## C14H12N2O in P-1
r2SCAN+rVV10 shifted to the HSE06 gap results
direct absorption onset at α = 1 μm⁻¹: 3.50 eV
calculated excess of the optical onset over the energy gap: 0.04 eV
direct absorption onset at α = 10 μm⁻¹: 3.54 eV
α_dir(589 nm): 0.00 per μm
theoretical maximum power conversion efficiency of a 0.5 μm thick solar cell from direct absorption: 1.2 %